Computed values

crystal & symmetry & method & result \\
\hline
NbCuCo$_{4}$ & #216 & HSEsol & unit cell volume 293.0 Å³; number of formula units Z 4 \\
LaInAl$_{2}$N$_{4}$ & #82 & PBEsol & unit cell volume (Z = 2) 218.7 Å³ \\